When trigonal Al3In3As2Sb4 (P3m1, no. 156) (on the lattice of Ga3Al3As2Sb4) is calculated with PET-OMAD-S (machine-learned potential), the bulk modulus is 77 GPa.
We ran DFT (r2SCAN) on Lu6Mn23 (Fm-3m) and found that its bulk modulus is 72 GPa.